DFT results

| crystal | space group | functional | remark | result |
|---|---|---|---|---|
| CuSiO₃ (copper metasilicate) | P6₃/m | r2SCAN+U+rVV10 | the magnetic order is undecided | net moment 0.00 μB/formula unit |
| Co₄Pt₃ | Imm2 | PBEsol | another spin order may be lower | magnetic moment 8.08 μB per formula unit |
| L12 Ni₃Fe | Pm3̄m | PBEsol+SOC | - | total spin moment 4.68 μB/formula unit |
| Fe₂CoNi | P4/mmm | PBEsol | - | magnetic moment per formula unit 7.77 μB |
| Li24Nb7WO32 | Cm | HSEsol | the magnetic order is undecided | net moment 1.00 μB/formula unit |
| ScCuSi | Pnma | r2SCAN+rVV10 | - | magnetic moment 0.00 μB/formula unit |
| AgHgZn2 | Cmcm | r2SCAN | - | total magnetic moment 0.00 μB per formula unit |
| RbBaF₃ | P4/nmm | r2SCAN | - | magnetic moment per formula unit 0.00 μB |
| MnFeGa | P6₃/mmc | r2SCAN | - | total spin moment 5.99 μB per formula unit |
| NiPd₂O₅ | Cc | r2SCAN+U | - | magnetic moment per formula unit 0.00 μB |
| CuInAsO₅ | P4₂/m | r2SCAN+rVV10 | - | magnetic moment per formula unit 0.00 μB |
| Li₂Tl | P6/mmm | r2SCAN | - | net moment 0.00 μB/formula unit |
| TaNbS₃ | Cm | r2SCAN | - | net magnetic moment 1.0 μB/formula unit |
| GaHf2O4 | P1 | r2SCAN | - | magnetic moment 0.00 μB/formula unit |
| Na₂Li₄Br₃Cl₃ | P3m1 | r2SCAN | - | total spin moment 0.00 μB/formula unit |
| Hg₂USe₂ | C2/m | r2SCAN+rVV10 | - | total spin moment 2.49 μB per formula unit |